Computed values

monoclinic Ca4Bi2O (P21/m)
functional: r2SCAN shifted to the HSE06 gap+SOC
calculated onset–gap separation (E_onset − E_gap): 0.00 eV
direct absorption onset at α = 10 μm⁻¹: 1.62 eV
linear absorption coefficient (direct transitions, 589 nm): 23 per μm
ideal PCE at 0.5 μm absorber thickness (direct transitions only): 1.2 %

monoclinic AuGaTe (P21/c)
functional: r2SCAN+rVV10 shifted to the HSE06 gap
calculated onset–gap separation (E_onset − E_gap): 0.33 eV
direct absorption onset at α = 10 μm⁻¹: 1.35 eV
linear absorption coefficient (direct transitions, 589 nm): 40 per μm
ideal PCE at 0.5 μm absorber thickness (direct transitions only): 13.2 %